First-principles data

Within DFT (PBEsol), Mg4As7P (P1) is found to have a volume of the conventional unit cell of 316.0 Å³ and a number of formula units Z of 1.

Within DFT (PBEsol), KSnBi (P63mc) is found to have a conventional cell volume (6 atoms) of 226.6 Å³ and a volume per atom of 37.77 Å³.

CdZnSSe (P-4m2) was studied in PET-MAD-S 1.6 (machine-learned potential), where its cell volume equals 191.2 Å³, its number of atoms in the cell equals 8 and its volume per atom equals 23.90 Å³.

Within r2SCAN meta-GGA, NaPd(SO4)2 (C2/m) is found to have a volume of the conventional unit cell (Z = 2) of 303.4 Å³.

Within DFT (PBEsol), TiNbMo6 (P4/mmm) is found to have a cell volume (8 atoms) of 124.0 Å³.

MgCd3Hg2Zn2Te8 (C2) was studied in DFT (PBE), where its cell volume V equals 1099 Å³, its number of formula units Z equals 2 and its volume per atom equals 34.35 Å³.

Within SCAN, face-centered cubic gold is found to have a cell volume V of 69.65 Å³ and a number of atoms in the cell of 4.

Within HSEsol, Ba2GdInSe5 (Cmc21) is found to have a volume of the unit cell (36 atoms) of 1055 Å³.

PbCO3 (lead(II) carbonate) (P213) was studied in r2SCAN meta-GGA, where its unit cell volume equals 356.8 Å³ and its number of atoms in the cell equals 20.

Within r²SCAN+U, NiGa2O4 (R3m) is found to have a cell volume (hexagonal axes, Z = 6) of 429.7 Å³.

Within HSE06+D3, CsTaSb2 (I-42d) is found to have a unit cell volume of 681.4 Å³ and a number of atoms in the cell of 16.

Within r²SCANh, Cu2MoTe4 (I-42m) is found to have a volume of the unit cell (Z = 2) of 406.7 Å³.

Within DFT (PBEsol), TiFe2Cd (P4/mmm) (remark: doubtful) is found to have a unit cell volume of 54.14 Å³ and a number of formula units Z of 1.

Within MACE-MPA-0 (machine-learned potential), Hf3Ni4Zn2 (C2/m) is found to have a unit cell volume (18 atoms) of 273.2 Å³.

CdCoSnSe4 (I-4) was studied in r2SCAN meta-GGA (remark: not the ground state), where its cell volume (14 atoms) equals 381.9 Å³.

Within r2SCAN meta-GGA, V3Co (Pm-3n) is found to have a volume of the conventional unit cell of 98.32 Å³ and a number of formula units Z of 2.

FeTeSe (Pmn21) was studied in r2SCAN meta-GGA, where its cell volume equals 112.9 Å³ and its number of atoms in the cell equals 6.

Within r2SCAN meta-GGA, BaSb5O8 (P4/m) is found to have a volume of the unit cell of 237.6 Å³ and a number of atoms in the cell of 14.

Within DFT (PBEsol), TiMo2AlC2 (P63/mmc) is found to have a unit cell volume of 142.5 Å³ and a number of formula units Z of 2.

Within r²SCAN+rVV10, Sn2P2S6 (tin hexathiohypodiphosphate) (Cm) is found to have a conventional cell volume (20 atoms) of 507.8 Å³ and a volume per atom of 25.39 Å³.

Fe5In (Cmmm) was studied in HISS (remark: doubtful), where its unit cell volume equals 176.3 Å³, its number of atoms in the cell equals 12 and its volume per atom equals 14.69 Å³.

Sc2AsS (R-3m) was studied in DFT (PBEsol), where its unit-cell volume (hexagonal axes) equals 221.3 Å³ and its number of atoms in the cell equals 12.

MgNiO2 (R-3m) was studied in r²SCAN+U, where its conventional cell volume (hexagonal axes) equals 110.5 Å³ and its number of formula units Z equals 3.

Within r2SCAN meta-GGA, Pb5S4Se (R3m) is found to have a cell volume V (hexagonal axes) of 886.8 Å³ and a number of formula units Z of 3.